formula  method  interfacial distance [Å]
Cr(110)–ZrO2(210) (polar orthorhombic hafnia type) interface  r2SCAN+rVV10  1.49
Ag(111)–GeO2(110) (rutile type) interface  r2SCAN+rVV10  2.04
Rh(001) on ZrO2(001) (baddeleyite structure)  r2SCAN+rVV10  1.55
K(110) on LaAlO3(10−10) (rhombohedral perovskite structure)  r2SCAN+rVV10  1.70
Ni(001) on HfO2(210) (polar orthorhombic hafnia structure)  r2SCAN+rVV10  1.58
Pt(111)–andalusite-type Al2SiO5(101) interface  r2SCAN+rVV10  1.79
Ga(010)–ZrO2(111) (baddeleyite type) interface  r2SCAN+rVV10  1.55
TiN(001)–rock salt-type CaO(001) interface  r2SCAN+rVV10  2.35
TiAl(101)–orthorhombic perovskite-type LaScO3(001) interface  r2SCAN+rVV10  1.07
Cu(111)–GeO2(100) (rutile type) interface  r2SCAN+rVV10  2.19
Os(0001) on ZrO2(111) (baddeleyite structure)  r2SCAN+rVV10  1.74
TiAl(101)–Al2O3(100) (β-gallia type) interface  r2SCAN+rVV10  2.33